formula & method & change in cohesive energy on going from DFT to auxiliary-field QMC [eV atom⁻¹] \\
\hline
α-rhombohedral boron & AFQMC on cohesion (against r2SCAN) & -0.22 \\